r²SCAN+rVV10 shifted to the HSE06 gap predicts that AgSCl [Cm] has a refractive index in the long-wavelength limit of 3.11, a high-frequency dielectric constant ε$_∞$ of 9.67, a refractive index at a wavelength of 589 nm of 2.74, a birefringence Δn at long wavelengths of 0.830, a refractive-index anisotropy at 589 nm of 1.659 and a photon energy at which the direct absorption coefficient reaches 1 μm⁻¹ of 1.18 eV.
HSE06 with spin–orbit coupling predicts that holes in α-Si3N4 [P31c] has a highest power factor normalised by the relaxation time at 300 K of 17 ×10¹⁰ W/(m K² s), a highest power factor normalised by the relaxation time at 600 K of 23 ×10¹⁰ W/(m K² s) and a highest power factor normalised by the relaxation time at 900 K of 25 ×10¹⁰ W/(m K² s).